hcp Mg was studied in GGA-PBE, where its density of electronic states g(E) within roughly 0.2 eV on either side of the Fermi level equals 0.383 states/eV per atom, its ⟨v$_F$⟩ equals 10.40 10⁵ m/s, its G$_{VRH}$ equals 19.02 GPa, its Hill Young's modulus E$_H$ equals 48.56 GPa, its elastic stiffness constant C$_{11}$ equals 63.24 GPa and its elastic stiffness constant C$_{12}$ equals 26.50 GPa. In the lab, it shows a shear modulus of 17.4 GPa (hcp), a Young's modulus of 45 GPa (soft), a C11 of 59.4 GPa (hcp, single crystal, 300 K) and a C12 of 26.2 GPa (hexagonal, single crystal, 293 K, ultrasonic).
Within r²SCAN, rhombohedral SnP$_3$ (space group R$\bar{3}$m, #166) is found to have a density of electronic states g(E) within roughly 0.2 eV on either side of the Fermi level of 0.215 states/eV per atom.
tetragonal CaNi$_2$P$_2$ (space group I4/mmm, #139) (using the CaNi$_2$Si$_2$ cell parameters) was studied in GGA-PBE, where its density of electronic states g(E) within roughly 0.2 eV on either side of the Fermi level equals 0.484 states/eV per atom.
rhombohedral Y$_2$C (space group R$\bar{3}$m, #166) (+4.5% equibiaxial strain in (0001)) was studied in GGA-PBE, where its density of electronic states g(E) within roughly 0.2 eV on either side of the Fermi level equals 1.050 states/eV per atom, its ⟨v$_F$⟩ equals 1.813 10⁵ m/s, its E(ε) − E(0) equals 49.03 meV/atom and its mean in-plane stress (negative in compression) equals 7.075 GPa.
monoclinic AgBiPCl (space group Pm, #6) (under an applied pressure of 1.5 GPa) was studied in MS2, where its density of electronic states g(E) within roughly 0.2 eV on either side of the Fermi level equals 0.201 states/eV per atom.
D022 HfAl$_3$ was studied in GGA-PBEsol, where its density of electronic states g(E) within roughly 0.2 eV on either side of the Fermi level equals 0.319 states/eV per atom, its ⟨v$_F$⟩ equals 6.421 10⁵ m/s, its ħω_p (directional average) equals 4.828 eV, its ħω_p,ab equals 4.939 eV, its Drude plasma frequency for light polarized along c equals 4.598 eV and its direction-averaged resistivity scaling figure of merit (ρ$_{0λ}$) equals 15.15 10⁻¹⁶ Ω m².
bcc W was studied in SCAN, where its density of electronic states g(E) within roughly 0.2 eV on either side of the Fermi level equals 0.403 states/eV per atom and its ⟨v$_F$⟩ equals 9.076 10⁵ m/s.
trigonal Au$_2$CuIn (space group P3m1, #156) was studied in r²SCAN (remark: doubtful), where its density of electronic states g(E) within roughly 0.2 eV on either side of the Fermi level equals 0.248 states/eV per atom.